DFT results

ordered Mg0.25Cd0.5Zn0.25O (Imma, no. 74), Cd-on-Zn antisite, in the growth environment that most promotes this defect; r2SCAN with HSE06 band edges; defect formation energy at the valence band maximum (q = 0) 0.07 eV
CdCa9O10 (C2/m, no. 12), Li-on-Ca substitution, Wyckoff 2a (0, 0, 0), at the chemical potential limit that most favors the defect; r2SCAN with HSE06 band edges (remark: further charges may be stable); defect formation energy at the valence band maximum (q = +1) 1.92 eV; defect formation energy at the valence band maximum (q = 0) 1.51 eV; defect formation energy at the valence band maximum (q = -1) 2.54 eV
InMg2AgSe4 (Cm, no. 8), N-on-Se substitution, Wyckoff 2a (0.19, 0, 0.2), at the chemical potential limit that most favors the defect; r2SCAN+rVV10 with HSE06 band edges; defect formation energy at the valence band maximum (q = 0) 3.54 eV; defect formation energy at the valence band maximum (q = -1) 3.66 eV
HgCd2O3 (R-3m), Hg on Cd's site, in equilibrium with the phases into which the crystal would decompose; r2SCAN with HSE06 band edges; defect formation energy at the valence band maximum (q = 0) 0.56 eV
wurtzite GaAs (P63mc), N on As's site, in the growth that favours it most; r2SCAN with HSE06 band edges; defect formation energy at the valence band maximum (q = 0) 1.65 eV; defect formation energy at the valence band maximum (q = -1) 3.40 eV; defect formation energy at the valence band maximum (q = -2) 5.16 eV
α-HgS, interstitial Hg, in the growth environment that most promotes this defect; r2SCAN+rVV10 with HSE06 band edges; defect formation energy at the valence band maximum (q = +2) -0.61 eV
X1-Lu2SiO5, O vacancy, site 4e, (x, y, z) = (0.4, 0.7, 0.5), μ limit with the lowest defect E_form; r2SCAN with HSE06 band edges (remark: further charges may be stable); defect formation energy at the valence band maximum (q = +2) -5.44 eV; defect formation energy at the valence band maximum (q = +1) -1.60 eV; defect formation energy at the valence band maximum (q = 0) 1.35 eV
ThNI (P4/nmm), N vacancy, in the growth that favours it most; r2SCAN+rVV10 with HSE06 band edges (remark: further charges may be stable); defect formation energy at the valence band maximum (q = +3) -5.67 eV; defect formation energy at the valence band maximum (q = +2) -4.60 eV; defect formation energy at the valence band maximum (q = +1) -2.59 eV
Zn4Se3S (P-43m), S on Zn's site, in the growth that favours it most; r2SCAN with HSE06 band edges; defect formation energy at the valence band maximum (q = +2) 1.90 eV; defect formation energy at the valence band maximum (q = +1) 1.93 eV; defect formation energy at the valence band maximum (q = 0) 2.39 eV; defect formation energy at the valence band maximum (q = -1) 4.09 eV; defect formation energy at the valence band maximum (q = -2) 5.80 eV
C15H15NO8 (P-1, no. 2), H vacancy, 2i site, fractional coordinates 0.33, 0.85, 0.48, in equilibrium with the competing phases the host would decompose into; r2SCAN+rVV10 with HSE06 band edges; defect formation energy at the valence band maximum (q = 0) 2.12 eV; defect formation energy at the valence band maximum (q = -1) 5.55 eV
MgBeSi2P4 (I-4), Mg on Be's site, in the growth that favours it most; r2SCAN with HSE06 band edges (remark: Its formation energy is below zero at every Fermi level, so either the crystal takes up this defect in bulk, or a competing phase that would limit it isn't listed); defect formation energy at the valence band maximum (q = 0) -0.12 eV
Na3AsS3 (P213), Na vacancy, site 4a at 0.08 0.08 0.08, in the growth that favours it most; r2SCAN with HSE06 band edges (remark: further charges may be stable); defect formation energy at the valence band maximum (q = 0) 0.67 eV; defect formation energy at the valence band maximum (q = -1) 1.72 eV
BiAsO4 (P21/c, no. 14), interstitial H, in the growth environment that most promotes this defect; r2SCAN with HSE06 band edges; defect formation energy at the valence band maximum (q = +1) -2.09 eV; defect formation energy at the valence band maximum (q = 0) 1.62 eV; defect formation energy at the valence band maximum (q = -1) 4.96 eV
Ba3V2O8 (R-3m), interstitial O, in the growth that favours it most; r2SCAN with HSE06 band edges; defect formation energy at the valence band maximum (q = +2) 0.38 eV; defect formation energy at the valence band maximum (q = +1) 0.83 eV; defect formation energy at the valence band maximum (q = 0) 1.93 eV; defect formation energy at the valence band maximum (q = -1) 5.12 eV; defect formation energy at the valence band maximum (q = -2) 8.42 eV
TiSrO3 (Imma, no. 74), Nd-on-Sr substitution, in the growth environment that most promotes this defect; r2SCAN with HSE06 band edges (remark: By its imaginary polar vibration the perfect crystal would distort at 0 K, and these numbers are for the undistorted form); defect formation energy at the valence band maximum (q = +1) -3.44 eV; defect formation energy at the valence band maximum (q = 0) -0.05 eV
Ge, substitutional F dopant, in the growth environment that most promotes this defect; r2SCAN with HSE06 band edges (remark: further charges may be stable); defect formation energy at the valence band maximum (q = +1) 2.84 eV; defect formation energy at the valence band maximum (q = 0) 2.94 eV; defect formation energy at the valence band maximum (q = -3) 4.22 eV
PdSe (P42/mbc), Cl on Se's site, site 8g at 0.4 0.9 0.25, in the growth that favours it most; r2SCAN with HSE06 band edges (remark: further charges may be stable); defect formation energy at the valence band maximum (q = +1) -0.10 eV; defect formation energy at the valence band maximum (q = 0) 0.81 eV
Y3O4Br (Cmcm, no. 63), interstitial H, in the growth environment that most promotes this defect; r2SCAN with HSE06 band edges (remark: further charges may be stable); defect formation energy at the valence band maximum (q = +1) -2.32 eV; defect formation energy at the valence band maximum (q = -1) 5.60 eV
AuAgF4 (I4/mcm, no. 140), O-on-F substitution, in the growth environment that most promotes this defect; r2SCAN with HSE06 band edges; defect formation energy at the valence band maximum (q = -1) 3.41 eV
VBa2N3 (Cmce, no. 64), Er-on-Ba substitution, 8f site at (0, 0.14, 0.58), most favorable growth conditions for the defect; r2SCAN with HSE06 band edges (remark: further charges may be stable); defect formation energy at the valence band maximum (q = +1) -0.81 eV; defect formation energy at the valence band maximum (q = 0) 1.57 eV
scheelite VScO4, F-on-O substitution, in the growth environment that most promotes this defect; r2SCAN with HSE06 band edges (remark: further charges may be stable); defect formation energy at the valence band maximum (q = +1) -2.00 eV; defect formation energy at the valence band maximum (q = 0) 0.60 eV
AlIn2As3 (I-4m2, no. 119), Al vacancy, in the growth environment that most promotes this defect; r2SCAN+rVV10 with HSE06 band edges; defect formation energy at the valence band maximum (q = +1) 1.91 eV; defect formation energy at the valence band maximum (q = 0) 2.81 eV; defect formation energy at the valence band maximum (q = -1) 3.37 eV; defect formation energy at the valence band maximum (q = -2) 3.88 eV; defect formation energy at the valence band maximum (q = -3) 4.65 eV
BaAs2F12 (P1, no. 1), Si-on-As substitution, Wyckoff 1a (0.9, 0.67, 0.74), at the chemical potential limit that most favors the defect; r2SCAN+rVV10 with HSE06 band edges (remark: further charges may be stable); defect formation energy at the valence band maximum (q = 0) 0.35 eV; defect formation energy at the valence band maximum (q = -1) 4.73 eV
InAs, Ge-on-In substitution, in the growth environment that most promotes this defect; r2SCAN+rVV10 with HSE06 band edges; defect formation energy at the valence band maximum (q = +1) -0.14 eV; defect formation energy at the valence band maximum (q = 0) 0.29 eV
corundum-type In2O3, Zr-on-In substitution, in the growth environment that most promotes this defect; r2SCAN with HSE06 band edges (remark: Its formation energy is below zero at every Fermi level, so either the crystal takes up this defect in bulk, or a competing phase that would limit it isn't listed); defect formation energy at the valence band maximum (q = +1) -2.91 eV; defect formation energy at the valence band maximum (q = 0) -0.19 eV
CaS3O10 (P21/c, no. 14), C-on-O substitution, site 4e, (x, y, z) = (0.18, 0.65, 0.35), μ limit with the lowest defect E_form; r2SCAN with HSE06 band edges (remark: further charges may be stable); defect formation energy at the valence band maximum (q = 0) 3.62 eV
ordered Cd0.25Zn0.75S (P-43m, no. 215), Cd-on-Zn antisite, in the growth environment that most promotes this defect; r2SCAN with HSE06 band edges; defect formation energy at the valence band maximum (q = 0) 0.06 eV
TaScO4 (Pnc2, no. 30), interstitial Ta, in the growth environment that most promotes this defect; r2SCAN with HSE06 band edges; defect formation energy at the valence band maximum (q = -1) 8.95 eV
tetragonal LiBO2, interstitial H, in the growth environment that most promotes this defect; r2SCAN with HSE06 band edges; defect formation energy at the valence band maximum (q = +1) -1.42 eV; defect formation energy at the valence band maximum (q = 0) 4.64 eV; defect formation energy at the valence band maximum (q = -1) 8.86 eV
SrCu2GeSe4 (Ama2), Co on Cu's site, in the growth that favours it most; r2SCAN with HSE06 band edges (remark: further charges may be stable); defect formation energy at the valence band maximum (q = +2) 0.92 eV; defect formation energy at the valence band maximum (q = +1) 0.03 eV; defect formation energy at the valence band maximum (q = 0) 0.78 eV; defect formation energy at the valence band maximum (q = -1) 2.71 eV; defect formation energy at the valence band maximum (q = -2) 4.49 eV; defect formation energy at the valence band maximum (q = -4) 8.05 eV
ordered Mg0.5Cd0.5O (R3m, no. 160), Mg vacancy, in the growth environment that most promotes this defect; r2SCAN with HSE06 band edges; defect formation energy at the valence band maximum (q = +2) 3.25 eV; defect formation energy at the valence band maximum (q = +1) 3.50 eV; defect formation energy at the valence band maximum (q = -1) 4.71 eV; defect formation energy at the valence band maximum (q = -2) 6.32 eV
21R-SiC, Ti-on-Si substitution, Wyckoff 3a (0, 0, 0.62), at the chemical potential limit that most favors the defect; r2SCAN with HSE06 band edges; defect formation energy at the valence band maximum (q = 0) 2.23 eV